Within HISS, substitutional nitrogen on the oxygen site (NO) (site 1 of 3) in ferrous selenate in Pmn2_1 (3.12% N doping) (remark: not the ground state; doubtful) is found to have a calculated widest gap near the Fermi level of 3.275 eV.
Within HSEsol, AgRhGeS4 in Imma is found to have a calculated widest gap near the Fermi level of 1.567 eV and a calculated gap between filled and empty levels of 1.567 eV.
Within DD-RSH-CAM, Sb substituting for Se in MgAl2Se4 in I-4 (1 in 20) (remark: doubtful) is found to have a calculated widest gap near the Fermi level of 2.032 eV.
Y4Al4O11 in Pm was studied in DFT-HSE06, where its calculated widest gap near the Fermi level equals 2.981 eV and its calculated gap between filled and empty levels equals 2.860 eV.
Within DFT-PBEsol, substitutional manganese on the zinc site (MnZn) in LiNbO3-type zinc metagermanate (1 of 8 replaced) (remark: doubtful) is found to have a calculated widest gap near the Fermi level of 0.862 eV.
As measured, undoped Cu2SiS3 (phase not stated) has a band gap of 2.56 eV. Substitutional vanadium on the silicon site in Cu2SiS3 in Cmc2_1 (1 of 6 replaced) was studied in HSE06+SOC (remark: doubtful), where its calculated widest gap near the Fermi level equals 1.239 eV.
Si substituting for Al (site 2 of 2) in Al4TiGeO10 in Amm2 (25% Si) was studied in DFT-r2SCAN (remark: doubtful: the moment doesn't fit the electron count, so bands are partly filled on this k-mesh), where its calculated widest gap near the Fermi level equals 3.186 eV and its calculated gap between filled and empty levels equals 0.000 eV.
Within DFT-r2SCAN, Rb substituting for Cs (next to 2 Cs and 8 I) in Cs3LaI6 in P42/m (1 in 12) is found to have a calculated widest gap near the Fermi level of 3.672 eV and a calculated gap between filled and empty levels of 3.672 eV.
In the lab, Ba5Ta4O15 (P-3m1) shows a band gap of 4.06 eV (undoped). Within DD-r2SCANH, substitutional hydrogen on the oxygen site (HO) (site 3 of 3) in hexagonal perovskite Ba5Ta4O15 (1 of 15 replaced) is found to have a calculated widest gap near the Fermi level of 3.954 eV, a calculated gap between filled and empty levels of 0.000 eV, a net spin moment of the cell of 1 μB and a largest spin moment on one atom of 0.459 μB.
Within HISS+SOC, HgGa4Sb4Te in R3m is found to have a calculated widest gap near the Fermi level of 0.518 eV and a calculated gap between filled and empty levels of 0.518 eV.
Within HSE12, a neutral sulfur-on-tungsten antisite defect (SW) in a sheet of WMoS3Se (36-atom host supercell) is found to have a calculated widest gap near the Fermi level of 1.091 eV and a calculated gap between filled and empty levels of 1.091 eV.
CaAl2S2Se2 in Cccm was studied in GW (G0W0@r2SCAN), where its calculated widest gap near the Fermi level equals 4.706 eV and its calculated gap between filled and empty levels equals 4.706 eV.
La2PbCl2 in P-3m1 was studied in HSE06+D3(BJ), where its calculated widest gap near the Fermi level equals 0.720 eV and its calculated gap between filled and empty levels equals 0.720 eV.
When undoped Nb2O5 (phase not stated) is measured, the band gap is 3.41 eV. Substitutional silicon on the oxygen site (SiO) (next to 2 Nb) in R-diniobium pentoxide in C2/m (1 of 30 replaced) was studied in DFT-HSE06, where its calculated widest gap near the Fermi level equals 2.352 eV, its calculated gap between filled and empty levels equals 0.595 eV, its net spin moment of the cell equals 0.000 μB and its largest spin moment on one atom equals 0.000 μB.
The neutral zinc vacancy (VZn) (site 6 of 7) in HgZn7S7Te in Pm (32-atom host supercell) was studied in EV93, where its calculated widest gap near the Fermi level equals 1.401 eV and its calculated gap between filled and empty levels equals 0.000 eV.
Pb2AlTaO6 in R-3 was studied in DD-r2SCANH, where its calculated widest gap near the Fermi level equals 4.284 eV and its calculated gap between filled and empty levels equals 4.284 eV.
The neutral nickel vacancy (VNi) in K2NiF4-type Rb2NiF4 (28-atom host supercell) was studied in DFT-HSE06 (remark: doubtful), where its calculated widest gap near the Fermi level equals 3.024 eV and its calculated gap between filled and empty levels equals 1.634 eV.
Within DFT-HSE06, substitutional silicon on the antimony site (SiSb) (site 1 of 2) in ordered AlAs0.5Sb0.5 in Pmm2 (1 of 12 replaced) is found to have a calculated widest gap near the Fermi level of 0.966 eV and a calculated gap between filled and empty levels of 0.000 eV.
Substitutional antimony on the lead site (SbPb) (next to 3 S and 3 Se) in Pb5S2Se2Te in Cm (1 of 15 replaced) was studied in optPBE-vdW, where its calculated widest gap near the Fermi level equals 0.505 eV and its calculated gap between filled and empty levels equals 0.000 eV.
Ba substituting for Sr in Sr2ScBiO6 in P21/c (1 in 8) was studied in optB88-vdW, where its calculated widest gap near the Fermi level equals 2.119 eV and its calculated gap between filled and empty levels equals 2.119 eV.
In the lab, CuSbS2 (Pnma) shows a band gap of 1.5 eV (direct, p-type). The neutral antimony vacancy (VSb) in copper antimony disulphide in P-1 (32-atom host supercell) was studied in DFT-HSE06, where its calculated widest gap near the Fermi level equals 1.513 eV and its calculated gap between filled and empty levels equals 0.000 eV.
Substitutional chlorine on the sulfur site (ClS) in ordered BeS0.5Te0.5 in I-42d (1 of 8 replaced) was studied in DFT-HSE06, where its calculated widest gap near the Fermi level equals 2.639 eV and its calculated gap between filled and empty levels equals 0.000 eV.
Within DFT-HSE06, substitutional zinc on the silver site (ZnAg) in CaAg2Se2 in P-3m1 (1 of 12 replaced) is found to have a calculated widest gap near the Fermi level of 1.284 eV and a calculated gap between filled and empty levels of 0.000 eV.